First-principles data

r2SCAN meta-GGA predicts that MoNi6Ga (space group P4/mmm) has a mean Bader basin volume (Mo) of 12.6 Å³, a mean Bader basin volume (Ni) of 11.1 Å³ and a mean Bader basin volume (Ga) of 11.3 Å³.
r2SCAN meta-GGA predicts that BaSn4 (space group I4/mmm) has a mean Bader basin volume (Ba) of 30.6 Å³ and a mean Bader basin volume (Sn) of 33.1 Å³.
r2SCAN+U+rVV10 predicts that TlSnVCl6 (space group P312) has a mean Bader basin volume (Tl) of 32.6 Å³, a mean Bader basin volume (Sn) of 22.2 Å³, a mean Bader basin volume (V) of 9.5 Å³ and a mean Bader basin volume (Cl) of 32.1 Å³.
r2SCAN+rVV10 predicts that BrCl (space group Cmcm) has a mean Bader basin volume (Br) of 29.9 Å³ and a mean Bader basin volume (Cl) of 26.3 Å³.
r2SCAN meta-GGA predicts that HfTi5N4 (space group C2/m) has a mean Bader basin volume (Hf) of 10.3 Å³, a mean Bader basin volume (Ti) of 12.2 Å³ and a mean Bader basin volume (N) of 11.7 Å³.
r2SCAN meta-GGA gives TiCuIn2 (space group P4/mmm) a mean Bader basin volume (Ti) of 12.2 Å³, a mean Bader basin volume (Cu) of 16.5 Å³ and a mean Bader basin volume (In) of 21.2 Å³.
r2SCAN meta-GGA predicts that La5O4(SeO3)2Cl3 (space group C2/m) has a mean Bader basin volume (La) of 19.0 Å³, a mean Bader basin volume (Se) of 15.7 Å³, a mean Bader basin volume (Cl) of 33.4 Å³ and a mean Bader basin volume (O) of 14.4 Å³.
r2SCAN meta-GGA predicts that La2ScPt4Si3 (space group P-4m2) has a mean Bader basin volume (La) of 20.7 Å³, a mean Bader basin volume (Sc) of 10.8 Å³, a mean Bader basin volume (Pt) of 24.3 Å³ and a mean Bader basin volume (Si) of 14.2 Å³.
r2SCAN+U gives Ag2MnF6 (space group P42/mnm) a mean Bader basin volume (Ag) of 19.6 Å³, a mean Bader basin volume (Mn) of 6.4 Å³ and a mean Bader basin volume (F) of 14.2 Å³.
r2SCAN meta-GGA gives NaFeAs (space group P4/nmm) a mean Bader basin volume (Na) of 9.7 Å³, a mean Bader basin volume (Fe) of 13.7 Å³ and a mean Bader basin volume (As) of 33.3 Å³.
r2SCAN meta-GGA predicts that Y6Cu2Zn (space group Immm) has a mean Bader basin volume (Y) of 22.7 Å³, a mean Bader basin volume (Cu) of 28.4 Å³ and a mean Bader basin volume (Zn) of 38.5 Å³.
r2SCAN meta-GGA gives IrPdAl2 (space group P4/mmm) a mean Bader basin volume (Ir) of 24.1 Å³, a mean Bader basin volume (Pd) of 20.8 Å³ and a mean Bader basin volume (Al) of 5.3 Å³.